Computed values

Task: estimate the r2SCAN result for phosphorus on the nitrogen site in BaLaNO (#26) (doped with 12.5% phosphorus).
Answer: calculated widest DOS gap near the Fermi level E_F 1.545 eV and calculated ε(lowest unoccupied) − ε(highest occupied) 1.545 eV